Task: estimate the hybrid DFT (HSE06) result for ErHS (P$\bar{6}$m2) (temperature: 300, grain: 20).
Answer: lattice thermal conductivity along c at 300 K by the Boltzmann equation in HSE06 20.95 W/(m K)

Q: What does hybrid DFT (HSE06) give for ordered Mg$_{0.4}$Zn$_{0.6}$Te$_{0.2}$S$_{0.8}$ (I$\bar{4}$m2) (temperature: 300)?
A: The lattice thermal conductivity along c at 300 K by the Boltzmann equation in HSE06 is 3.69 W/(m K).